Calculated properties

Tl3AsSe2S (Cm)
functional: DFT (LDA)
unit cell volume: 365.1 Å³
number of atoms in the cell: 14

CaC4S4 (I41/amd)
functional: DFT-r2SCAN
unit cell volume (36 atoms): 859.6 Å³

K5AgO2S (P4/mmm)
functional: DFT-HSE06
unit cell volume (Z = 1): 250.9 Å³

ZrIrBi (#216)
functional: DFT-r2SCAN
unit cell volume: 267.5 Å³
number of formula units Z: 4
volume per atom: 22.29 Å³

GeBO3 (C2)
functional: DFT-r2SCAN
unit cell volume (Z = 4): 310.2 Å³

ThGe2O6 (#162)
functional: DFT-r2SCAN
unit cell volume (Z = 1): 107.4 Å³
volume per atom: 11.93 Å³

CaPtGa6 (#123)
functional: MS-PBEl
unit cell volume (8 atoms): 151.8 Å³

δ′-LiAl3 (Pm-3m)
functional: DFT (LDA)
unit cell volume (Z = 1): 62.14 Å³
volume per atom: 15.53 Å³

SrCu2SiS4 (#121)
functional: r²SCAN+rVV10
unit cell volume (16 atoms): 310.6 Å³

Cs2CuMnF6 (#139)
functional: r²SCAN+U
unit cell volume: 328.2 Å³
number of formula units Z: 2

FePt4 (#12)
functional: DFT-PBEsol
unit cell volume: 144.5 Å³
number of formula units Z: 2

NiAgCu5 (#160)
functional: DFT-r2SCAN
unit cell volume (hexagonal axes): 256.3 Å³
number of formula units Z: 3

bismuth orthoniobate (BiNbO4) (#52)
functional: r²SCANh
unit cell volume: 333.4 Å³
number of atoms in the cell: 24

VZn3 (#221)
functional: DFT (LDA)
unit cell volume (4 atoms): 51.14 Å³

BiAlSiO5 (#14)
functional: DFT-r2SCAN
unit cell volume: 375.4 Å³
number of atoms in the cell: 32
volume per atom: 11.73 Å³

SrYPt4C4 (F222)
functional: DFT-PBEsol
unit cell volume: 559.7 Å³
number of atoms in the cell: 40

Pu5AgHg2 (#139)
functional: DFT-r2SCAN
unit cell volume (16 atoms): 420.0 Å³

Li2MgBr2Cl2 (#65)
functional: WC
unit cell volume: 296.9 Å³
number of atoms in the cell: 14

CsPtO6I (#149)
functional: DFT-PBEsol
unit cell volume: 158.6 Å³
number of formula units Z: 1

Sc3Zr (#123)
functional: DFT-PBEsol
unit cell volume (Z = 1): 92.36 Å³

CuAgCdSiTe4 (#82)
functional: DFT-HSE06
unit cell volume (Z = 2): 478.2 Å³

YCoAl (#74)
functional: DFT-r2SCAN
unit cell volume: 211.8 Å³
number of atoms in the cell: 12

Ni3Pb4 (#12)
functional: DFT-PBEsol
unit cell volume (14 atoms): 273.7 Å³

Sr7CoRh8Te8O48 (P1)
functional: DFT-HSE06
unit cell volume (72 atoms): 1000 Å³